DFT results

r2SCAN+rVV10 run on Hf₂KS₄ (space group P2/m) finished: atomic volume = 25 Å³/atom